1. W2CSi (Pmc21): r²SCAN+D3(BJ) unit cell volume 99.50 Å³, number of atoms in the cell 8, volume per atom 12.44 Å³
2. InGa2 (R-3m): r2SCAN unit cell volume (hexagonal axes) 206.1 Å³, number of atoms in the cell 9
3. BaHfS3 (P63mc): r2SCAN unit cell volume 256.8 Å³, number of atoms in the cell 10
4. Sr3Cu2Ga7 (C2/m): PET-OMAD-S (machine-learned potential) unit cell volume (24 atoms) 471.1 Å³